Calculated properties

Nb2VRh9 (P4/mmm, tetragonal) | r2SCAN | ε″ (interband, 3 eV) 30 | ε″ (interband, 5 eV) 7.4
AgAu12Zn3 (P4/mmm, tetragonal) | r2SCAN | ε″ (interband, 3 eV) 8.8 | ε″ (interband, 5 eV) 4.5
Hf4InAlN2 (P-6m2, hexagonal) | r2SCAN | ε″ (interband, 3 eV) 16 | ε″ (interband, 5 eV) 7.1
SrCa (Pmma) | r2SCAN | ε″ (interband, 3 eV) 2.4 | ε″ (interband, 5 eV) 1.8
TiRh5 (Cmmm, orthorhombic) | r2SCAN | ε″ (interband, 3 eV) 27 | ε″ (interband, 5 eV) 5.7
La2AgO4 (I4/mmm, tetragonal) | r2SCAN | ε″ (interband, 0.5 eV) 0.00 | ε″ (interband, 0.75 eV) 0.00 | ε″ (interband, 1 eV) 0.00 | ε″ (interband, 1.25 eV) 0.06 | ε″ (interband, 1.5 eV) 0.07 | ε″ (interband, 2 eV) 0.39
La2PdPt (Amm2) | r2SCAN | ε″ (interband, 3 eV) 14 | ε″ (interband, 5 eV) 8.0
HoRh3C (Pm-3m) | r2SCAN | ε″ (interband, 0.5 eV) 19 | ε″ (interband, 0.75 eV) 22 | ε″ (interband, 1 eV) 24 | ε″ (interband, 1.25 eV) 29 | ε″ (interband, 1.5 eV) 24 | ε″ (interband, 2 eV) 21